Calculated properties

ilmenite zinc tin trioxide, for T = 300 K by r2SCAN meta-GGA -> 50% thermal conductivity accumulation frequency at 100 nm grain size 79 cm^-1, 90% thermal conductivity accumulation frequency at 100 nm grain size 212 cm^-1
MnSc2Se2S2 (space group Cm, #8), for T = 600 K by r2SCAN meta-GGA -> 50% thermal conductivity accumulation frequency at 100 nm grain size 62 cm^-1, 90% thermal conductivity accumulation frequency at 100 nm grain size 201 cm^-1
Cs2Ni3S4 (space group P6_3/mmc, #194), for T = 600 K by r²SCAN+rVV10 -> 50% thermal conductivity accumulation frequency at 100 nm grain size 48 cm^-1, 90% thermal conductivity accumulation frequency at 100 nm grain size 170 cm^-1
CaSeO3 (space group P21/c), at 600 K by r2SCAN meta-GGA -> 50% thermal conductivity accumulation frequency at 100 nm grain size 62 cm^-1, 90% thermal conductivity accumulation frequency at 100 nm grain size 217 cm^-1
MnGeO4 (space group Cmmm), at 300 K by r²SCAN+U -> 50% thermal conductivity accumulation frequency at 100 nm grain size 187 cm^-1, 90% thermal conductivity accumulation frequency at 100 nm grain size 355 cm^-1
ullmannite-type IrSbSe (space group P213), at 300 K by r2SCAN meta-GGA -> 50% thermal conductivity accumulation frequency at 100 nm grain size 75 cm^-1, 90% thermal conductivity accumulation frequency at 100 nm grain size 135 cm^-1
CaAgP (space group Pnma), at 300 K by r2SCAN meta-GGA -> 50% thermal conductivity accumulation frequency at 100 nm grain size 50 cm^-1, 90% thermal conductivity accumulation frequency at 100 nm grain size 211 cm^-1
BaAl2S4 (space group P4/nbm), at 300 K by r²SCAN+rVV10 -> 50% thermal conductivity accumulation frequency at 100 nm grain size 134 cm^-1, 90% thermal conductivity accumulation frequency at 100 nm grain size 270 cm^-1